First-principles data

Q: What does r2SCAN+D4 give for rhombohedral Ge₈SeTe₇ (space group R3m)?
A: The computed Kane energy EP of the lowest direct interband transition is 1.15 eV.

Task: estimate the DFT (r2SCAN) result for tetragonal Li₄NH (lithium nitride hydride) (space group I4₁/a).
Answer: computed Kane energy EP of the lowest direct interband transition 2.56 eV